Simulation summary

Calculations on Se4 Sn2 Te2 Ti1 (C2/m) with vdW-DF3-opt2 (remark: doubtful: this method may have relaxed the cell to another structure than the given one) yield a volume of the conventional unit cell (Z = 2) of 487.0 Å³ and a volume per atom of 27.06 Å³.
Calculations on Ag1 Ba2 Bi2 Li1 (P-6m2) with DFT-PBEsol yield a cell volume V (Z = 1) of 191.8 Å³.
Calculations on iridium dioxide (P4_2/mnm) with RPBE yield a volume of the unit cell (Z = 2) of 66.34 Å³ and a volume per atom of 11.06 Å³.
With MACE-MPA-0 (machine-learned potential), we obtain for Zn2In2O5 (R3m) a conventional cell volume (hexagonal axes) of 364.4 Å³ and a number of formula units Z of 3.
Calculations on Rb2KI3Br6 (C2/m) with PBEsol+D3(BJ) yield a volume of the conventional unit cell (24 atoms) of 790.0 Å³ and a volume per atom of 32.92 Å³.
With PBE+U, we obtain for iron trifluoride (R32) a unit-cell volume (hexagonal axes, 60 atoms) of 918.0 Å³.
Calculations on Pd5 Si1 V1 (P4/mmm) with PET-OMat-S (machine-learned potential) yield a volume of the unit cell of 105.7 Å³ and a number of atoms in the cell of 7.
With N12, we obtain for Al1 Au1 Cu1 Ga1 (F-43m) a unit cell volume (16 atoms) of 243.8 Å³.
With DFT-HSE06, we obtain for cadmium orthosilicate (I-42d) a unit-cell volume (28 atoms) of 387.1 Å³.
With MS0, we obtain for Al4 Ni5 Ta1 (P4/mmm) a volume of the conventional unit cell of 120.7 Å³ and a number of formula units Z of 1.
Calculations on As4 F25 Fe2 H3 O2 (Pm) with r2SCAN+U+rVV10 yield a conventional cell volume (Z = 1) of 451.8 Å³.
With DFT-r2SCAN, we obtain for C1 Cu1 Ga1 La1 Os2 (P4mm) a cell volume of 94.29 Å³ and a number of formula units Z of 1.
With DFT-r2SCAN, we obtain for Ca2ZnIn (P4/mmm) a cell volume V (4 atoms) of 105.2 Å³.
With DFT-PBE, we obtain for CuAuF5 (C2/c) a unit-cell volume of 431.2 Å³ and a number of formula units Z of 4.
Calculations on Ra2CeTaO6 (C2/m) with r2SCAN+U yield a volume of the unit cell (20 atoms) of 330.8 Å³ and a volume per atom of 16.54 Å³.
Calculations on Mn1 Mo5 O36 Y18 (P-1) with r2SCAN+U yield a volume of the unit cell (Z = 1) of 847.2 Å³.